Computed values

PET-OMAD-S (machine-learned potential) predicts that trigonal AuSbAs (P3m1, No. 156) has a cell volume of 64.60 Å³ and a number of atoms in the cell of 3.
r2SCAN predicts that rhombohedral KAuF6 (R-3, No. 148) has a cell volume (hexagonal axes, 24 atoms) of 350.2 Å³ and a volume per atom of 14.59 Å³.